Q: What does r2SCAN give for orthorhombic NaBaVO4 (sodium barium vanadium oxide) (No. 63)?
A: The crystallographic density D_x is 4.09 g/cm³, the energy above the convex hull of competing phases is 49 meV per atom and the cohesive energy per atom is 5.53 eV/atom.